Calculated properties

With PBEsol, with HSE06's band energies, we obtain for I$_{2}$Pb$_{2}$Te [No. 156] (carriers: electrons) a share of electron resistivity from LA and TA phonon scattering (nearest 5%) of 0.0 % and an electron density-of-states effective mass (HSE06) of 0.32 m₀.